Y3Cu2In (space group #123) | r²SCAN | yttrium 4d occupation number per atom 2.2 | barycentre of the filled part of the Y 4d band referenced to the Fermi energy -1.99 eV | copper 3d occupation number per atom 9.7 | barycentre of the filled part of the Cu 3d band referenced to the Fermi energy -3.18 eV | indium 5s occupation number per atom 1.1 | barycentre of the filled part of the In 5s band referenced to the Fermi energy -5.81 eV